Calculated properties

Crystal, Space group, Theory, Remark, Drude plasma energy (along c) [eV], "Resistivity times mean free path, ρλ (along c) [10⁻¹⁶ Ω m²]"
Ba1 Ir1 Rh1 Si2, #119, r2SCAN, doubtful, 3.999, 23.16